1. cubic Mo6AlSi [Pm-3]: PBEsol+DMFT γ 10.256 mJ/(mol K²)
2. trigonal W2VSe4Te2 [P3m1], (0001)-plane biaxial strain: -1%: PBEsol+DMFT γ 28.863 mJ/(mol K²)
3. tetragonal Pt2NiSn [P4/mmm]: PBEsol+DMFT γ 4.068 mJ/(mol K²)
4. hexagonal FeAl6Si2 [P-62m]: PBEsol+DMFT γ 7.659 mJ/(mol K²)
5. tetragonal CaCoFeGe2 [I-4m2]: PBEsol+DMFT γ 12.775 mJ/(mol K²)
6. tetragonal Zr4TiZn [P4/mmm]: PBEsol+DMFT γ 20.250 mJ/(mol K²)
7. monoclinic Fe2Co2Al7 [C2/m], (010) face, thickness t = 3.7 Å: PBEsol+DMFT γ 71.83 mJ/(mol K²)
8. tetragonal Sc3RhCo2 [I4/mmm], external pressure of 4.5 GPa: PBEsol+DMFT γ 8.928 mJ/(mol K²)
9. orthorhombic NbNiSi [Pnma]: PBEsol+DMFT γ 5.256 mJ/(mol K²)
10. orthorhombic Mo2NbVSe8 [Pmm2]: PBEsol+DMFT γ 22.62 mJ/(mol K²)
11. tetragonal VZn5Ag2 [I4/mmm]: PBEsol+DMFT γ 22.208 mJ/(mol K²)
12. rhombohedral Co2AgAl4 [R3m], (11-20) face, thickness t = 5.6 Å: PBEsol+DMFT γ 55.097 mJ/(mol K²)